inverse spinel magnesium orthostannate (Imma, No. 74), O vacancy, site multiplicity 8, Wyckoff letter h, frac. coords 0 0.02 0.24 | r2SCAN with HSE06 band edges (remark: further charges may be stable) | number of unpaired electrons (q = +2): 0.00 | number of unpaired electrons (q = +1): 1 | number of unpaired electrons (q = 0): 0.00
Cs2HfF6 (P-3m1), interstitial F | r2SCAN with HSE06 band edges (remark: further charges may be stable) | number of unpaired electrons (q = 0): 1 | number of unpaired electrons (q = -1): 0.00
La3CuO2S3 (Pnma, No. 62), antisite La on the Cu sublattice | r2SCAN with HSE06 band edges (remark: further charges may be stable) | number of unpaired electrons (q = +2): 0.00 | number of unpaired electrons (q = +1): 1
ordered Mg0.75Zn0.25O (Pmmm, No. 47), Li at the Mg position, at (0, 0, 0), Wyckoff 1a | r2SCAN with HSE06 band edges (remark: further charges may be stable) | number of unpaired electrons (q = 0): 1 | number of unpaired electrons (q = -1): 0.00
ordered Cd0.5Zn0.5Se (Pmn2_1, No. 31), antisite Se on the Zn sublattice | r2SCAN+rVV10 with HSE06 band edges | number of unpaired electrons (q = +1): 1 | number of unpaired electrons (q = 0): 0.00 | number of unpaired electrons (q = -2): 0.00
Ag6Mo10O33 (P-1, No. 2), O vacancy, 2i site at (0.11, 0.67, 0.02) | r2SCAN with HSE06 band edges (remark: further charges may be stable) | number of unpaired electrons (q = +2): 0.00 | number of unpaired electrons (q = +1): 1 | number of unpaired electrons (q = 0): 0.00
Zn4P6ON12 (I-43m, No. 217), C at the N position | r2SCAN with HSE06 band edges | number of unpaired electrons (q = +1): 0.00 | number of unpaired electrons (q = 0): 1 | number of unpaired electrons (q = -1): 0.00
YCuW2O8 (P-1, No. 2), Zr at the Y position | r2SCAN with HSE06 band edges (remark: further charges may be stable) | number of unpaired electrons (q = +1): 0.00 | number of unpaired electrons (q = 0): 1
Mg2BrCl3 (R-3m), S on Cl's site | r2SCAN+rVV10 with HSE06 band edges | number of unpaired electrons (q = +3): 0.00 | number of unpaired electrons (q = +1): 0.00 | number of unpaired electrons (q = 0): 1 | number of unpaired electrons (q = -1): 0.00
YCuTe2 (P3m1), Ni on Cu's site | r2SCAN+rVV10 with HSE06 band edges (remark: further charges may be stable) | number of unpaired electrons (q = 0): 1 | number of unpaired electrons (q = -1): 0.00
barium silicofluoride (R-3m, No. 166), B at the Si position | r2SCAN with HSE06 band edges | number of unpaired electrons (q = +1): 0.00 | number of unpaired electrons (q = 0): 1 | number of unpaired electrons (q = -1): 0.00
disilicon dinitride oxide (Cmc2_1, No. 36), Cu at the Si position | r2SCAN with HSE06 band edges | number of unpaired electrons (q = +1): 2 | number of unpaired electrons (q = 0): 3 | number of unpaired electrons (q = -1): 2 | number of unpaired electrons (q = -2): 1 | number of unpaired electrons (q = -3): 0.00